DFT results

C2H3KS3 [P2_1/c] / r2SCAN+rVV10 / isochoric molar heat capacity at 50 K 51.3 J/(mol K) / isochoric molar heat capacity at 100 K 83.7 J/(mol K) / isochoric molar heat capacity at 200 K 113.4 J/(mol K) / isochoric molar heat capacity at 298 K 133.2 J/(mol K) / isochoric molar heat capacity at 600 K 169.2 J/(mol K) / isochoric molar heat capacity at 1000 K 191.7 J/(mol K)
La2MgVO6 [P2_1/c] / r2SCAN+U / isochoric molar heat capacity at 50 K 31 J/(mol K) / isochoric molar heat capacity at 100 K 82 J/(mol K) / isochoric molar heat capacity at 200 K 159 J/(mol K) / isochoric molar heat capacity at 298 K 197 J/(mol K) / isochoric molar heat capacity at 600 K 234 J/(mol K) / isochoric molar heat capacity at 1000 K 244 J/(mol K)
monoclinic PrSc3(BO3)4 / r2SCAN / isochoric molar heat capacity at 50 K 38 J/(mol K) / isochoric molar heat capacity at 100 K 120 J/(mol K) / isochoric molar heat capacity at 200 K 244 J/(mol K) / isochoric molar heat capacity at 298 K 316 J/(mol K) / isochoric molar heat capacity at 600 K 424 J/(mol K) / isochoric molar heat capacity at 1000 K 466 J/(mol K)
AsSBr [P2_1/c] / r2SCAN+rVV10 / isochoric molar heat capacity at 50 K 28.5 J/(mol K) / isochoric molar heat capacity at 100 K 48.0 J/(mol K) / isochoric molar heat capacity at 200 K 64.2 J/(mol K) / isochoric molar heat capacity at 298 K 69.6 J/(mol K) / isochoric molar heat capacity at 600 K 73.5 J/(mol K) / isochoric molar heat capacity at 1000 K 74.4 J/(mol K)
CaY2Te4 [Imma] / r2SCAN+rVV10 / isochoric molar heat capacity at 50 K 80.5 J/(mol K) / isochoric molar heat capacity at 100 K 136.5 J/(mol K) / isochoric molar heat capacity at 200 K 163.1 J/(mol K) / isochoric molar heat capacity at 298 K 169.4 J/(mol K) / isochoric molar heat capacity at 600 K 173.6 J/(mol K) / isochoric molar heat capacity at 1000 K 174.3 J/(mol K)
AgRuF6 [P-31c] / r2SCAN / isochoric molar heat capacity at 50 K 53.6 J/(mol K) / isochoric molar heat capacity at 100 K 95.2 J/(mol K) / isochoric molar heat capacity at 200 K 142.4 J/(mol K) / isochoric molar heat capacity at 298 K 165.6 J/(mol K) / isochoric molar heat capacity at 600 K 189.6 J/(mol K) / isochoric molar heat capacity at 1000 K 196.0 J/(mol K)
SrHf(BO3)2 [R-3] / r2SCAN / isochoric molar heat capacity at 50 K 31 J/(mol K) / isochoric molar heat capacity at 100 K 74 J/(mol K) / isochoric molar heat capacity at 200 K 129 J/(mol K) / isochoric molar heat capacity at 298 K 162 J/(mol K) / isochoric molar heat capacity at 600 K 212 J/(mol K) / isochoric molar heat capacity at 1000 K 234 J/(mol K)
Hf3ZrS8 [R-3m] / r2SCAN+rVV10 / isochoric molar heat capacity at 50 K 66 J/(mol K) / isochoric molar heat capacity at 100 K 149 J/(mol K) / isochoric molar heat capacity at 200 K 240 J/(mol K) / isochoric molar heat capacity at 298 K 270 J/(mol K) / isochoric molar heat capacity at 600 K 292 J/(mol K) / isochoric molar heat capacity at 1000 K 296 J/(mol K)
AuInSe2 [P42/m] / r2SCAN+rVV10 / isochoric molar heat capacity at 50 K 48.4 J/(mol K) / isochoric molar heat capacity at 100 K 74.4 J/(mol K) / isochoric molar heat capacity at 200 K 91.6 J/(mol K) / isochoric molar heat capacity at 298 K 96.0 J/(mol K) / isochoric molar heat capacity at 600 K 98.8 J/(mol K) / isochoric molar heat capacity at 1000 K 99.6 J/(mol K)
Rb2ThF6 [P-62m] / r2SCAN / isochoric molar heat capacity at 50 K 59.4 J/(mol K) / isochoric molar heat capacity at 100 K 122.4 J/(mol K) / isochoric molar heat capacity at 200 K 183.6 J/(mol K) / isochoric molar heat capacity at 298 K 203.4 J/(mol K) / isochoric molar heat capacity at 600 K 218.7 J/(mol K) / isochoric molar heat capacity at 1000 K 222.3 J/(mol K)
LaGaSe2 [Cm] / r2SCAN+rVV10 / isochoric molar heat capacity at 50 K 39.6 J/(mol K) / isochoric molar heat capacity at 100 K 74.4 J/(mol K) / isochoric molar heat capacity at 200 K 92.0 J/(mol K) / isochoric molar heat capacity at 298 K 96.4 J/(mol K) / isochoric molar heat capacity at 600 K 98.8 J/(mol K) / isochoric molar heat capacity at 1000 K 99.6 J/(mol K)
YSn2 [Cmcm] / r2SCAN / isochoric molar heat capacity at 50 K 35.7 J/(mol K) / isochoric molar heat capacity at 100 K 60.0 J/(mol K) / isochoric molar heat capacity at 200 K 70.5 J/(mol K) / isochoric molar heat capacity at 298 K 72.9 J/(mol K) / isochoric molar heat capacity at 600 K 74.4 J/(mol K) / isochoric molar heat capacity at 1000 K 74.7 J/(mol K)
Y3Pd2Si3 [Cmcm] / r2SCAN / isochoric molar heat capacity at 50 K 54.4 J/(mol K) / isochoric molar heat capacity at 100 K 120.8 J/(mol K) / isochoric molar heat capacity at 200 K 171.2 J/(mol K) / isochoric molar heat capacity at 298 K 185.6 J/(mol K) / isochoric molar heat capacity at 600 K 196.0 J/(mol K) / isochoric molar heat capacity at 1000 K 198.4 J/(mol K)
CrB-type YGe [Cmcm] / r2SCAN / isochoric molar heat capacity at 50 K 15.0 J/(mol K) / isochoric molar heat capacity at 100 K 34.4 J/(mol K) / isochoric molar heat capacity at 200 K 45.2 J/(mol K) / isochoric molar heat capacity at 298 K 47.6 J/(mol K) / isochoric molar heat capacity at 600 K 49.4 J/(mol K) / isochoric molar heat capacity at 1000 K 49.6 J/(mol K)
MnRuSe2 [P-4m2] / r2SCAN+rVV10 / isochoric molar heat capacity at 50 K 29.2 J/(mol K) / isochoric molar heat capacity at 100 K 61.2 J/(mol K) / isochoric molar heat capacity at 200 K 86.4 J/(mol K) / isochoric molar heat capacity at 298 K 93.2 J/(mol K) / isochoric molar heat capacity at 600 K 98.0 J/(mol K) / isochoric molar heat capacity at 1000 K 99.2 J/(mol K)
AgCuIn2Te2Se2 [C2] / r2SCAN+rVV10 / isochoric molar heat capacity at 50 K 92.8 J/(mol K) / isochoric molar heat capacity at 100 K 152.8 J/(mol K) / isochoric molar heat capacity at 200 K 185.6 J/(mol K) / isochoric molar heat capacity at 298 K 192.8 J/(mol K) / isochoric molar heat capacity at 600 K 197.6 J/(mol K) / isochoric molar heat capacity at 1000 K 199.2 J/(mol K)
Cu3TaTe3S [R3m] / r2SCAN+rVV10 / isochoric molar heat capacity at 50 K 72.8 J/(mol K) / isochoric molar heat capacity at 100 K 136.8 J/(mol K) / isochoric molar heat capacity at 200 K 177.6 J/(mol K) / isochoric molar heat capacity at 298 K 188.8 J/(mol K) / isochoric molar heat capacity at 600 K 196.8 J/(mol K) / isochoric molar heat capacity at 1000 K 198.4 J/(mol K)
CaMg6ZnO8 [P4/mmm] / r2SCAN / isochoric molar heat capacity at 50 K 18 J/(mol K) / isochoric molar heat capacity at 100 K 96 J/(mol K) / isochoric molar heat capacity at 200 K 240 J/(mol K) / isochoric molar heat capacity at 298 K 310 J/(mol K) / isochoric molar heat capacity at 600 K 373 J/(mol K) / isochoric molar heat capacity at 1000 K 389 J/(mol K)
Cs2NaMnF6 [C2/m] / r2SCAN+U / isochoric molar heat capacity at 50 K 71 J/(mol K) / isochoric molar heat capacity at 100 K 137 J/(mol K) / isochoric molar heat capacity at 200 K 200 J/(mol K) / isochoric molar heat capacity at 298 K 223 J/(mol K) / isochoric molar heat capacity at 600 K 242 J/(mol K) / isochoric molar heat capacity at 1000 K 247 J/(mol K)
Ag2ZnSnTe3S [Cm] / r2SCAN+rVV10 / isochoric molar heat capacity at 50 K 95.2 J/(mol K) / isochoric molar heat capacity at 100 K 150.4 J/(mol K) / isochoric molar heat capacity at 200 K 183.2 J/(mol K) / isochoric molar heat capacity at 298 K 192.0 J/(mol K) / isochoric molar heat capacity at 600 K 197.6 J/(mol K) / isochoric molar heat capacity at 1000 K 199.2 J/(mol K)
In2AsP [I-42d] / r2SCAN+rVV10 / isochoric molar heat capacity at 50 K 33.2 J/(mol K) / isochoric molar heat capacity at 100 K 60.4 J/(mol K) / isochoric molar heat capacity at 200 K 84.8 J/(mol K) / isochoric molar heat capacity at 298 K 92.4 J/(mol K) / isochoric molar heat capacity at 600 K 98.0 J/(mol K) / isochoric molar heat capacity at 1000 K 99.2 J/(mol K)
high-pressure cubic PdF2 / r2SCAN / isochoric molar heat capacity at 50 K 12.6 J/(mol K) / isochoric molar heat capacity at 100 K 33.3 J/(mol K) / isochoric molar heat capacity at 200 K 57.0 J/(mol K) / isochoric molar heat capacity at 298 K 65.7 J/(mol K) / isochoric molar heat capacity at 600 K 72.3 J/(mol K) / isochoric molar heat capacity at 1000 K 73.8 J/(mol K)
La4Ti3O12 [R-3] / r2SCAN / isochoric molar heat capacity at 50 K 66 J/(mol K) / isochoric molar heat capacity at 100 K 165 J/(mol K) / isochoric molar heat capacity at 200 K 306 J/(mol K) / isochoric molar heat capacity at 298 K 376 J/(mol K) / isochoric molar heat capacity at 600 K 445 J/(mol K) / isochoric molar heat capacity at 1000 K 464 J/(mol K)
CrSbS4 [C2/m] / r2SCAN+rVV10 / isochoric molar heat capacity at 50 K 22.8 J/(mol K) / isochoric molar heat capacity at 100 K 66.0 J/(mol K) / isochoric molar heat capacity at 200 K 116.4 J/(mol K) / isochoric molar heat capacity at 298 K 133.2 J/(mol K) / isochoric molar heat capacity at 600 K 145.2 J/(mol K) / isochoric molar heat capacity at 1000 K 148.2 J/(mol K)